Simulation summary

PBEsol, with HSE06's band energies run on ZrAuGa in F-43m, No. 216, carriers: holes finished: mobility of holes along the most favourable axis, computed using full matrix elements = 66 cm²/Vs, weighted hole mobility μ(m*_DOS/m_e)^(3/2) = 260 cm²/Vs, momentum scattering time of holes = 52 fs, magnitude of the thermoelectric power α for hole doping of 10¹⁸ cm⁻³ within that model = 570 uV/K, acoustic-phonon contribution to the hole resistivity, to the nearest 5% = 45 %, hole density-of-states effective mass (HSE06 bands) = 2.52 m_e
PBEsol, with HSE06's band energies run on wurtzite BN, carriers: holes finished: mobility of holes along the most favourable axis, computed using full matrix elements = 610 cm²/Vs, μ_p in the basal plane of a uniaxial (tetragonal, trigonal or hexagonal) crystal = 610 cm²/Vs, mobility of holes in the c direction for tetragonal, trigonal or hexagonal symmetry = 390 cm²/Vs, weighted hole mobility μ(m*_DOS/m_e)^(3/2) = 700 cm²/Vs, momentum scattering time of holes = 280 fs, magnitude of the thermoelectric power α for hole doping of 10¹⁸ cm⁻³ within that model = 500 uV/K